Calculated properties

Y3Co3Al4 (Pnma) by r2SCAN meta-GGA => largest magnetic moment from the spin density integrated over an atomic sphere 1.40 μ_B, average spin splitting in the highest 1 eV of occupied states 0.009 eV, average spin splitting in the lowest 1 eV of unoccupied states 0.013 eV, energy by which the best altermagnetic configuration is favored over the best non-altermagnetic one 1.0 meV per magnetic atom
pyrochlore thulium titanate, Tm_Ti center by r2SCAN with HSE06 band edges (remark: 4f levels left out) => ε(+3/+2) − Ev 0.51 eV, Ec − ε(+3/+2) 3.90 eV
CsLiBeCl4 (P21/m) by r2SCAN+rVV10 => E_above_hull 18 meV/atom, cohesive energy Ec 3.70 eV per atom, crystal density 2.85 g/cm^3
CoCr₂Se₃S (#8) by r2SCAN meta-GGA => Se a-axis RMS displacement at 298 K 0.082 Å, b-axis RMS displacement of Se at 298 K 0.075 Å, rms vibrational amplitude of selenium in the c direction at 298 K 0.076 Å, S a-axis RMS displacement at 298 K 0.086 Å, b-axis RMS displacement of S at 298 K 0.079 Å, rms vibrational amplitude of sulfur in the c direction at 298 K 0.078 Å
RbF·H2O (Pnma) by r2SCAN meta-GGA => mean Rb on-site force constant 39 N/m, mean O on-site force constant 506 N/m, mean H on-site force constant 249 N/m, mean F on-site force constant 57 N/m
MgCd3Te4 (I-42m), (103) surface by r2SCAN+rVV10 => specific surface energy 0.5 J m⁻²
tellurium dioxide (#46), conduction-band electrons by r2SCAN + spin-orbit coupling => thermopower at 600 K for a doping level of 1e+18 cm⁻³ -662 μV/K, thermopower at 600 K for a doping level of 1e+19 cm⁻³ -464 μV/K, thermopower at 600 K for a doping level of 1e+20 cm⁻³ -268 μV/K, thermopower at 600 K for a doping level of 1e+21 cm⁻³ -107 μV/K
MgRuRhSi (F-43m) by r2SCAN meta-GGA => ħω_p 6.33 eV, root mean square (RMS) electron velocity on the Fermi surface 8.85 ×10⁵ m/s, ρ·λ 10.9 ×10⁻¹⁶ Ω m²
TiOs₂Ge (#225) by DFT-LDA => atomic volume 14 Å³ per atom
Sr2LaRuO6 (P21/c) by r2SCAN meta-GGA => mean Sr on-site force constant 99 N/m, mean La on-site force constant 210 N/m, mean Ru on-site force constant 523 N/m, mean O on-site force constant 152 N/m
CuAlTiS₄ (#74) by r2SCAN meta-GGA => mean Bader charge on copper atoms 0.62 e, mean Bader charge on aluminum atoms 2.36 e, mean Bader charge on titanium atoms 1.87 e, mean Bader charge on sulfur atoms -1.21 e
NiPt₆Ge (#69) by r2SCAN meta-GGA => ⟨V_Bader⟩(Ni) 9.7 Å³, ⟨V_Bader⟩(Pt) 16.2 Å³, ⟨V_Bader⟩(Ge) 11.0 Å³